| crystal | space group | theory | result |
|---|---|---|---|
| FrLuO2 | P6_3/mmc | r²SCAN | unit cell volume (Z = 2) 147.6 Å³ |
| RbTlCu2I4 | I222 | r²SCAN | cell volume 626.1 Å³; number of formula units Z 2; volume per atom 39.13 Å³ |
| Ga4Al4N5As3 | P3m1 | PBEsol | volume of the unit cell 231.3 Å³; number of formula units Z 1 |
| Ti2VAlC2 | P63mc | r²SCAN | volume of the unit cell (Z = 2) 143.9 Å³; volume per atom 12.00 Å³ |
| ordered Hg0.4Zn0.6Te | R3m | PBEsol | volume of the conventional unit cell (hexagonal axes) 915.5 Å³; number of atoms in the cell 30; volume per atom 30.52 Å³ |
| Th2NiSi4Te2 | I4/mmm | r²SCAN | cell volume V (Z = 2) 400.5 Å³; volume per atom 22.25 Å³ |
| alpha-CaF2 | - | PET-MAD-S 1.6 (machine-learned potential) | unit cell volume 162.0 Å³; number of atoms in the cell 12; volume per atom 13.50 Å³ |
| Mg26NiSe27 | Fm-3m | B3LYP | volume of the unit cell (Z = 4) 4532 Å³; volume per atom 20.98 Å³ |